First-principles data

r2SCAN run on InCu2Sn4 (space group R-3m, no. 166) finished: conventional cell volume (hexagonal axes) = 482.2 Å³, number of formula units Z = 3
PBE run on LiNbO3-type ZnTiO3 (space group R3c) finished: cell volume (hexagonal axes, 30 atoms) = 319.1 Å³
r2SCAN run on Ni3Sb2Se2 (space group R-3m) finished: unit cell volume (hexagonal axes, 21 atoms) = 396.5 Å³
r2SCAN+rVV10 run on potassium telluride (K2Te) (space group Fm-3m, no. 225) finished: cell volume V (12 atoms) = 535.4 Å³, volume per atom = 44.62 Å³
SevenNet-l3i5 (machine-learned potential) run on Na4OBr2 (space group I4/mmm, no. 139) finished: cell volume V (Z = 2) = 314.1 Å³
EAM (force field) run on Ta3W3Mo2 (space group Immm, no. 71) finished: volume of the conventional unit cell = 264.0 Å³, number of formula units Z = 2
PET-OMat-S (machine-learned potential) run on Mg3CdO4 (space group Pm-3m, no. 221) finished: cell volume V = 87.87 Å³, number of atoms in the cell = 8
r2SCAN run on NaBaZrBiO6 (space group F-43m) finished: unit cell volume = 576.7 Å³, number of atoms in the cell = 40